InAlN2 [Pna21], (120) surface by DFT (r2SCAN) → surface formation energy 1.87 J/m²
Zn9Be2Mn2As2Te10 [P42/nmc], (103) surface by r²SCAN+rVV10 (remark: perhaps lowered by a distortion) → surface formation energy 0.61 J/m²
TaCo$_{4}$Ga$_{3}$ [I4/mmm, #139], (100) facet, 6.1 Å thick by HISS (remark: doubtful: it includes the strain energy of another functional's geometry) → surface formation energy 1.50 J/m²
Cs$_{2}$KNiF$_{6}$ [Fm$\bar{3}$m, #225], (110) facet, 6.3 Å thick by CHGNet 0.3.0 (machine-learned potential) → surface formation energy 0.31 J/m²
CsPO$_{2}$N$_{2}$H$_{4}$ [P4$_{3}$2$_{1}$2, #96], (205) facet by DFT (r2SCAN) → surface formation energy 0.22 J/m²
YAgSnTe$_{3}$ [P2$_{1}$/m, #11], (010) facet, 8.5 Å thick by r²SCAN+SOC (remark: doubtful: it includes the strain energy of another functional's geometry) → surface formation energy 0.33 J/m²
Sc$_{2}$Mn$_{3}$Co [Cmcm, #63], (112) facet by DFT (r2SCAN) → surface formation energy 1.79 J/m²
K2PbSSe [P21/m], (010) surface, 8.6 Å film by optB88-vdW (remark: doubtful: it includes the strain energy of another functional's geometry) → surface formation energy 0.28 J/m²